Computed values

- Ta5NiRu6 (space group Immm): r2SCAN absorption of a small sphere in water (400 to 700 nm) 6.9 μm²/μm³, absorption of a small sphere in water (700 to 1350 nm) 2.9 μm²/μm³
- Ca$_{3}$Zn$_{4}$Ga$_{7}$ (space group Immm, No. 71): r2SCAN bulk modulus 61 GPa
- SbOF$_{3}$ (space group P2$_{1}$2$_{1}$2$_{1}$, No. 19), at T = 300 K: r2SCAN lattice thermal conductivity 1.8 W/(m K), isotopically pure lattice thermal conductivity 1.8 W/(m K), lattice thermal conductivity in 100 nm grains 1.4 W/(m K), lattice thermal diffusivity 0.71 mm²/s, isochoric heat capacity 2.47 MJ/(m³ K), heat capacity weighted anharmonic linewidth percent of frequency 3.2
- CsLuAgTe$_{3}$ (space group Cmcm, No. 63): r²SCAN+rVV10 reflectance (450 nm) 24 %, reflectance (550 nm) 16 %, reflectance (633 nm) 10 %, reflectance (650 nm) 10 %
- AlGeSe$_{3}$ (space group P$\bar{3}$1m, No. 162): r²SCAN+rVV10 mean Bader charge (Al) 2.17 e, mean Bader charge (Ge) 0.75 e, mean Bader charge (Se) -0.97 e
- La$_{2}$TiNbN$_{5}$ (space group Cmc2$_{1}$, No. 36): r2SCAN theoretical least direct gap 0.89 eV
- Ta$_{2}$Ni$_{5}$ (space group Ibam, No. 72): r2SCAN states at the Fermi level per eV per atom of its element (Ta 5d) 1.15, states at the Fermi level per eV per atom of its element (Ni 3d) 0.68
- UNi$_{2}$B$_{2}$C (space group I4/mmm, No. 139): optB86b-vdW magnetic moment 0.00 μB/atom
- ZrSi$_{2}$Ge (space group I4/mmm, No. 139): rev-vdW-DF2 theoretical band gap 0.00 eV
- Pt2Si3 (space group P63/mmc), Pb substituting for Pt, 1 in 12: HSE06 density of states within about 0.4 eV of the Fermi level 0.229 states/eV per atom
- tetragonal TiAl(101) covered by trigonal PtSe$_{2}$(0001): r²SCAN+rVV10 work of separation 1.46 J/m², shortest distance across 2.47 Å, contact potential 0.544 eV
- Ag2S (space group P212121): r2SCAN mean Bader charge (Ag) 0.37 e, mean Bader charge (S) -0.74 e
- ScMgInSn (space group Pmmm, No. 47): r2SCAN electrons per atom (filled shells, Sc 3d) 2.1, band centre from the Fermi level (filled shells, Sc 3d) -1.81 eV, electrons per atom (filled shells, In 5s) 1.3, band centre from the Fermi level (filled shells, In 5s) -5.87 eV, electrons per atom (filled shells, In 5p) 2.5, band centre from the Fermi level (filled shells, In 5p) -3.21 eV
- Y$_{5}$Au$_{4}$In (space group P4/mmm, No. 123): r2SCAN plasma frequency 4.49 eV, rms Fermi velocity 5.72 ×10⁵ m/s, resistivity times mean free path 14.7 ×10⁻¹⁶ Ω m², lowest plasma frequency 4.00 eV, highest plasma frequency 4.72 eV, resistivity times mean free path along best axis 13.2 ×10⁻¹⁶ Ω m²
- HfTi$_{2}$Pd$_{4}$Sb$_{4}$ (space group I$\bar{4}$2m, No. 121): r2SCAN gap slope with pressure 6.5 meV/GPa, theoretical gap slope with log volume -0.75 eV, theoretical least direct gap slope with log volume -0.99 eV, hydrostatic bulk modulus 116 GPa
- Ba$_{2}$Ag$_{4}$InPb$_{3}$ (space group P$\bar{4}$m2, No. 115): MS-B86bl volume 28.2 Å³/atom